First-principles data

1. Ag7Al2 (space group P-3m1): r2SCAN meta-GGA unscreened plasma energy of free electrons 8.54 eV, least unscreened plasma energy over polarisations 8.16 eV, plasmonic quality −ε1/ε2 at 633 nm 8.0, sunlight absorbed by an opaque piece 17 %, daylight through a 10 nm film 66 %, width of hyperbolic range 0.00 eV